Simulation summary

r2SCAN meta-GGA predicts that Zr₂AuIn₂ (I4₁/amd) has a cell volume V (20 atoms) of 454.8 Å³.
GFN1-xTB (tight binding) predicts that ScB₇N₈ (Amm2) has a volume of the unit cell (Z = 2) of 277.4 Å³.
r2SCAN meta-GGA gives Pb3ZrTi2O9 (Cmmm) a unit cell volume (30 atoms) of 390.3 Å³.
r2SCAN meta-GGA predicts that PbIn2Te4 (I422) has a volume of the unit cell (14 atoms) of 493.4 Å³ and a volume per atom of 35.24 Å³.
GGA-PBEsol predicts that ScPt (R-3m) has a volume of the conventional unit cell (hexagonal axes, 6 atoms) of 104.1 Å³ and a volume per atom of 17.34 Å³.
SevenNet-0 (machine-learned potential) predicts that AlV₃O₆ (R3) has a unit-cell volume (hexagonal axes) of 308.0 Å³, a number of formula units Z of 3 and a volume per atom of 10.27 Å³.
PBE+D3(BJ) gives PbMg2IBr5 (Pm) a volume of the conventional unit cell (18 atoms) of 547.6 Å³ and a volume per atom of 30.42 Å³.
r2SCAN meta-GGA predicts that V2CdC (P63/mmc) has a volume of the unit cell (Z = 2) of 105.4 Å³ and a volume per atom of 13.18 Å³.
r2SCAN meta-GGA predicts that KAgTe (P-62m) has a unit-cell volume of 255.2 Å³ and a number of formula units Z of 3.
r2SCAN meta-GGA gives SmDy₂YN₄ (P2/m) a volume of the conventional unit cell (Z = 1) of 120.0 Å³.
r2SCAN meta-GGA gives Ca₆WMoO₁₂ (R-3) a conventional cell volume (hexagonal axes, 60 atoms) of 829.8 Å³.
SCAN predicts that KNbO₃ (Amm2) has a unit cell volume (Z = 2) of 132.0 Å³.
HSE06 hybrid DFT predicts that SrCa₃Mn₈O₁₆ (Pm) has a unit cell volume of 308.6 Å³ and a number of atoms in the cell of 28.
r2SCAN+rVV10 gives RbBaAsI₆ (P312) a volume of the conventional unit cell (9 atoms) of 432.6 Å³ and a volume per atom of 48.07 Å³.
MACE-MPA-0 (machine-learned potential) gives ScAlO3 (R-3c) a cell volume (hexagonal axes, Z = 6) of 289.4 Å³.
r2SCAN meta-GGA gives RuRhGaGe₂ (P-4c2) a cell volume (Z = 4) of 307.6 Å³.
EAM (force field) predicts that Ni3Cu (Cmmm) has a volume of the conventional unit cell (Z = 2) of 90.54 Å³.
GGA-PBE gives Cu2NiSn (Pmmn) a cell volume V of 111.2 Å³, a number of formula units Z of 2 and a volume per atom of 13.90 Å³.
MACE-MPA-0 (machine-learned potential) gives wurtzite AlP (P6₃mc) a unit cell volume (Z = 2) of 83.18 Å³.
DFT-LDA gives ZrAuZn (I4mm) a unit cell volume of 101.6 Å³, a number of formula units Z of 2 and a volume per atom of 16.93 Å³.
r2SCAN meta-GGA gives Zr₆₃Zn (Im-3m) a cell volume V (128 atoms) of 2950 Å³ and a volume per atom of 23.05 Å³.
GGA-PBEsol predicts that LaYSn2Sb2O12 (P31m) has a unit cell volume (Z = 1) of 248.8 Å³.
PET-OMat-S (machine-learned potential) predicts that Ta5Ni (P4/mmm) has a conventional cell volume of 102.1 Å³ and a number of formula units Z of 1.
mBEEF predicts that LiMgTlF₄ (I4mm) has a volume of the unit cell (14 atoms) of 220.2 Å³.
r2SCAN meta-GGA predicts that La₂FeTiO₆ (Fm-3m) has a unit cell volume (40 atoms) of 484.8 Å³ and a volume per atom of 12.12 Å³.
r2SCAN meta-GGA predicts that LaFeP₂ (P4/nmm) has a cell volume V of 150.6 Å³ and a number of formula units Z of 2.
PET-OMat-S (machine-learned potential) gives CdFe2O4 (I41/amd) (remark: doubtful) a cell volume (Z = 4) of 344.6 Å³ and a volume per atom of 12.31 Å³.
r2SCAN meta-GGA predicts that KTa₁₀Nb₄S₄ (P4/mmm) has a conventional cell volume (19 atoms) of 370.3 Å³.
GGA-PBE predicts that Cs₂CaH₄ (I4/mmm) has a cell volume of 333.2 Å³ and a number of atoms in the cell of 14.
r2SCAN meta-GGA gives SrW₂Ni (P2₁/m) a unit-cell volume of 1088 Å³ and a number of atoms in the cell of 48.
SevenNet-l3i5 (machine-learned potential) predicts that BaV2PdO8 (P-3) has a unit cell volume of 184.8 Å³, a number of atoms in the cell of 12 and a volume per atom of 15.40 Å³.
r2SCAN+D3(BJ) predicts that Sr₂CuSb (Fm-3m) has a unit cell volume (16 atoms) of 470.5 Å³.